formula, symmetry, theory, remark, result
"chalcopyrite MgGeP2(110)/tetragonal AgGaSe2(110) stack, lattice match 2", -, r2SCAN+rVV10 with HSE06 band edges, this method missed its lab check, valence band discontinuity ΔE_v (positive if higher in MgGeP2) -0.07 eV; conduction band discontinuity ΔE_c (positive if higher in MgGeP2) 0.62 eV
Y4InSi3, Pmm2, r2SCAN meta-GGA, -, absorption cross section per unit volume of a small sphere in water from 400 to 700 nm 14 μm²/μm³; absorption cross section per unit volume of a small sphere in water from 700 to 1350 nm 8.1 μm²/μm³